DFT results

crystal	symmetry	system	method	remark	surface energy [J/m2]
Ag3Au3In (011) surface	Ama2	-	r2SCAN	-	0.8
CoNiAl2	Fm-3m	(210) surface	r2SCAN	-	2.4
MgZr8 (061) surface	Cmcm	-	r2SCAN	-	1.6
ScPt2Si	Cmcm	(131) surface	r²SCAN+rVV10	-	2.0
Pd3CuZn5	I4mm	(001) surface	r2SCAN	-	1.1
Mg3HgTe4	P-43m	(331) surface	r2SCAN	-	0.4
La5CuBi3	P63/mcm	(0001) surface	r²SCAN+rVV10	-	0.9
C4P2F12	P-1	(1-10) surface	r²SCAN+rVV10	-	0.1
Al4Ca (100) surface	I4/mmm	8.6 Å thin film	r2SCAN	-	0.9
Al3NbNi2 (110) surface	P4/mmm	6.0 Å thin film	r2SCAN	-	1.9
CdHgSe2 (010) surface	Cm	top layer CdHgSe2, then CdHgSe2	r²SCAN+rVV10	-	0.4
Sc2Al3	Fdd2	(131) surface	r²SCAN+rVV10	-	1.6
GaSn2Y6 (10-10) surface	P-62m	21.3 Å thin film	PBEsol	-	1.1
AsBiCaO6Zn (211) surface	Pnma	-	r2SCAN	-	0.8
Nb2Si6Ti (001) surface	C222	6.6 Å thin film	HSE06	doubtful: it includes the strain energy of another functional's geometry	2.5
pyrochlore yttrium pyrogermanate (111) surface	Fd-3m	-	r2SCAN	may be polar	1.8
MoSc2Si2 (100) surface	P4/mbm	10.0 Å thin film	HSE06	doubtful: it includes the strain energy of another functional's geometry	2.4
Na2BaO	P4/nmm	(110) surface	r2SCAN	-	0.3
tantalum(V) oxide (100) surface	Pbam	top layer O, then Ta	r2SCAN	-	0.3
Mg2Ir2Si	P4/mbm	(100) surface, 9.1 Å film	PBEsol	-	2.0
CdMgTe5Zn3 (100) surface	Imm2	4.4 Å thin film	MS0	doubtful: it includes the strain energy of another functional's geometry	0.2
SrIrIn2	Cmcm	(001) surface, 12.1 Å film	LDA	doubtful: it includes the strain energy of another functional's geometry	1.2
Ga2MoNb2 (101) surface	P4/mbm	6.2 Å thin film	HISS	doubtful: it includes the strain energy of another functional's geometry	2.6
Ag2CdO4Si (100) surface	I-4	-	r2SCAN	-	0.6
Cu2Lu (001) surface	Imma	top layer 2 Cu, then Lu	r2SCAN	-	1.6
Ga2SrTe4 (011) surface	Cccm	-	r²SCAN+rVV10	-	0.3
N2ScTa (10-10) surface	P6_3/mmc	top layer Ta (out of TaN2), then 2 N (out of TaN2) and 2 Sc	r2SCAN	-	2.4
Ir4PtV5 (101) surface	P4/mmm	10.7 Å thin film	HSE06	doubtful: it includes the strain energy of another functional's geometry	2.7
CoRh4 (100) surface	C2/m	11.4 Å thin film	r2SCAN	doubtful: it includes the strain energy of another functional's geometry	2.6
CaPtSiGe2	I4mm	(100) surface, 17.4 Å film	LDA	doubtful: it includes the strain energy of another functional's geometry	1.0
scandium disilicate (101) surface	P4_32_12	-	r²SCAN+rVV10	-	1.4
Ir3Si (103) surface	I4/mcm	-	r2SCAN	-	2.8